Within Boltzmann equation in r²SCAN, Al2GeTe in I-42d is found to have a wave-like tunneling fraction of the lattice thermal conductivity at 300 K from the Boltzmann transport equation with r2SCAN of 0.69 %, a ratio of maximum to minimum directional lattice thermal conductivity at 300 K from the Boltzmann transport equation with the r2SCAN functional of 1.07, a worst-direction phonon thermal conductivity kph at 300 K (Boltzmann transport, r2SCAN) of 21.44 W/mK, an average phonon linewidth-to-frequency ratio at 300 K from the Boltzmann transport equation with r2SCAN of 0.72 % and an avg. lattice thermal conductivity (LTC) at 300 K with the r2SCAN meta-GGA of 22.4 W/mK.

Within Boltzmann equation in r²SCAN+rVV10, HfSe2 in P-3m1 is found to have a wave-like tunneling fraction of the lattice thermal conductivity at 300 K from the Boltzmann transport equation with r2SCAN of 0.85 %, a ratio of maximum to minimum directional lattice thermal conductivity at 300 K from the Boltzmann transport equation with the r2SCAN functional of 5.25, a worst-direction phonon thermal conductivity kph at 300 K (Boltzmann transport, r2SCAN) of 2.16 W/mK, an average phonon linewidth-to-frequency ratio at 300 K from the Boltzmann transport equation with r2SCAN of 2.76 % and a r2SCAN BTE lattice thermal conductivity at 300 K, averaged over x, y and z of 8.29 W/mK.

In the lab, ZnS (cubic, F-43m) shows a thermal conductivity of 27 W/(m K) (single crystal, undoped). Within Boltzmann equation in r²SCAN, 4H-ZnS is found to have a wave-like tunneling fraction of the lattice thermal conductivity at 300 K from the Boltzmann transport equation with r2SCAN of 1.00 %, a ratio of maximum to minimum directional lattice thermal conductivity at 300 K from the Boltzmann transport equation with the r2SCAN functional of 1.04, a worst-direction phonon thermal conductivity kph at 300 K (Boltzmann transport, r2SCAN) of 30.11 W/mK, an average phonon linewidth-to-frequency ratio at 300 K from the Boltzmann transport equation with r2SCAN of 1.80 % and an avg. lattice thermal conductivity (LTC) at 300 K with the r2SCAN meta-GGA of 30.9 W/mK.

Within Boltzmann equation in r²SCAN, Hf3CuN in Cmcm is found to have a wave-like tunneling fraction of the lattice thermal conductivity at 300 K from the Boltzmann transport equation with r2SCAN of 1.21 % and an average phonon linewidth-to-frequency ratio at 300 K from the Boltzmann transport equation with r2SCAN of 0.58 %.

Y4Zr3O12 in P-1 was studied in Boltzmann equation in r²SCAN, where its wave-like tunneling fraction of the lattice thermal conductivity at 300 K from the Boltzmann transport equation with r2SCAN equals 9.13 %, its ratio of maximum to minimum directional lattice thermal conductivity at 300 K from the Boltzmann transport equation with the r2SCAN functional equals 1.37, its worst-direction phonon thermal conductivity kph at 300 K (Boltzmann transport, r2SCAN) equals 5.38 W/mK, its average phonon linewidth-to-frequency ratio at 300 K from the Boltzmann transport equation with r2SCAN equals 2.10 % and its avg. lattice thermal conductivity (LTC) at 300 K with the r2SCAN meta-GGA equals 6.37 W/mK.